{"compound": "Hg2GeTe4", "space_group": "I-42m", "method": "r²SCAN+rVV10", "net moment [μB/formula unit]": 0.00}
{"compound": "ZrWO4", "space_group": "Imm2", "method": "r2SCAN", "magnetic moment [μB/formula unit]": 0.00}
{"compound": "Rb2Ni3MnF12", "space_group": "R-3m", "method": "PBE+U", "remark": "another spin order may be lower", "total magnetic moment per formula unit [μB]": 9.0}
{"compound": "UFe2Si2", "space_group": "I4/mmm", "method": "LDA (VWN)", "net moment per formula unit [μB]": 0.00}
{"compound": "CaIn", "space_group": "Pm-3m", "method": "r2SCAN", "magnetic moment [μB/formula unit]": 0.00}
{"compound": "TlMnOSe", "space_group": "P4/nmm", "method": "r2SCAN", "remark": "another spin order may be lower", "net moment [μB/formula unit]": 3.94}
{"compound": "MoB2S4", "space_group": "P3m1", "method": "r²SCAN+rVV10", "net magnetic moment [μB per formula unit]": 0.00}
{"compound": "TiTa2CO2", "space_group": "Amm2", "method": "r2SCAN", "magnetic moment per formula unit [μB]": 0.00}
{"compound": "barium aluminum tantalate", "space_group": "Fm-3m", "method": "PBE", "total magnetic moment [μB per formula unit]": 0.00}
{"compound": "YMnI", "space_group": "P-3m1", "method": "r²SCAN+rVV10", "total magnetic moment [μB per formula unit]": 0.00}
{"compound": "Sr6Ge", "space_group": "C2/m", "method": "r2SCAN", "remark": "the magnetic order is undecided", "net moment per formula unit [μB]": 0.19}
{"compound": "CdSi2O5", "space_group": "Pbam", "method": "r2SCAN", "magnetic moment [μB per formula unit]": 0.00}
{"compound": "FeNi4", "space_group": "I4/m", "method": "LDA", "total spin moment per formula unit [μB]": 4.85}
{"compound": "Ga13As5O32", "space_group": "P-1", "method": "r²SCAN+rVV10", "total magnetization per formula unit [μ_B]": 0.00}
{"compound": "PaNS", "space_group": "P4/nmm", "method": "r2SCAN", "net magnetic moment [μB per formula unit]": 0.00}
{"compound": "Sr2Ag2Al", "space_group": "Immm", "method": "r2SCAN", "net magnetic moment [μB per formula unit]": 0.00}
{"compound": "CsBa11La4Au24Zn8", "space_group": "P6/mmm", "method": "r2SCAN", "total spin moment [μB/formula unit]": 0.00}
{"compound": "calcium hexafluoroplatinate", "space_group": "R-3", "method": "r²SCAN+rVV10", "total magnetization per formula unit [μ_B]": 0.00}
{"compound": "Cs2CuNiCl6", "space_group": "P-3m1", "method": "HSE06", "remark": "another spin order may be lower", "magnetic moment per formula unit [μB]": 3.0}
{"compound": "Zr(HPO4)2", "space_group": "I41cd", "method": "r2SCAN", "magnetic moment per formula unit [μB]": 0.00}
{"compound": "Rh2SnGe", "space_group": "P21/c", "method": "r2SCAN", "total spin moment [μB/formula unit]": 0.00}
{"compound": "PtCu4", "space_group": "I4/m", "method": "r2SCAN", "magnetic moment [μB per formula unit]": 0.00}
{"compound": "MnCuAl2", "space_group": "I4/mmm", "method": "r2SCAN", "magnetic moment per formula unit [μB]": 0.00}
{"compound": "La2Zn6Ge3", "space_group": "P-62m", "method": "r2SCAN", "magnetic moment per formula unit [μB]": 0.00}